Computed values

orthorhombic N<sub>2</sub>TaZr in Pmma, fixed TaNbN<sub>2</sub> cell
functional: TM
electronic density of states near the Fermi level (within about 0.2 eV): 0.342 states/eV per atom